crystal & symmetry & theory & result \\
\hline
O7 Pa2 Ra2 & Imma & r2SCAN & cell volume V (44 atoms) 810.9 Å³ \\
Li3MgPd4Zn4 & Cm & r2SCAN & cell volume V 336.8 Å³; number of formula units Z 2 \\